r²SCAN+rVV10 run on TlReOCl₄ [C2/m, #12] finished: density-of-states mass md* for holes = 2.2 m_e, VB effective density of states at 300 K = 8e+19 cm^-3, VB1–VB2 splitting in the spin channel of the VBM = 0.04 eV
r²SCAN+rVV10 run on LiBiBr4 [C2/m] finished: density-of-states mass md* for holes = 2.7 m_e, VB effective density of states at 300 K = 1.1e+20 cm^-3, valence-band separation Ev1 − Ev2 = 0.10 eV
r²SCAN+rVV10 run on Zn4(P2S6)3 [C2/m] finished: density-of-states mass md* for holes = 2.9 m_e, VB effective density of states at 300 K = 1.2e+20 cm^-3, valence-band separation Ev1 − Ev2 = 0.09 eV
r²SCAN+rVV10 run on CdICl₂ [P-1, #2] finished: density-of-states mass md* for holes = 2.8 m_e, VB effective density of states at 300 K = 1.1e+20 cm^-3, valence-band separation Ev1 − Ev2 = 0.59 eV
r²SCAN+rVV10 run on monoclinic germanium phosphide finished: density-of-states mass md* for holes = 0.91 m_e, VB effective density of states at 300 K = 2.2e+19 cm^-3, valence-band separation Ev1 − Ev2 = 0.40 eV
r²SCAN+rVV10 run on C4H3N3O4Zn [Pca21] finished: density-of-states mass md* for holes = 6.6 m_e, VB effective density of states at 300 K = 4.2e+20 cm^-3, valence-band separation Ev1 − Ev2 = 0.00 eV
r²SCAN+rVV10 run on ordered Ta₀.₅Nb₀.₅S₂ [Pm, #6] finished: density-of-states mass md* for holes = 2.0 m_e, VB effective density of states at 300 K = 7e+19 cm^-3, VB1–VB2 splitting in the spin channel of the VBM = 0.32 eV
r²SCAN+U+rVV10 run on Ce₂NiF₁₀·8H₂O [P2₁/c, #14] finished: density-of-states mass md* for holes = 8.3 m_e, VB effective density of states at 300 K = 6e+20 cm^-3, VB1–VB2 splitting in the spin channel of the VBM = 0.00 eV, absolute VBM↑–VBM↓ separation = 0.06 eV
r²SCAN+rVV10 run on ZnIn2S4 [P2/m] finished: density-of-states mass md* for holes = 3.2 m_e, VB effective density of states at 300 K = 1.4e+20 cm^-3, valence-band separation Ev1 − Ev2 = 0.10 eV
r²SCAN+rVV10 run on antimony phosphate [P2₁/m, #11] finished: density-of-states mass md* for holes = 1.7 m_e, VB effective density of states at 300 K = 5.7e+19 cm^-3, valence-band separation Ev1 − Ev2 = 0.00 eV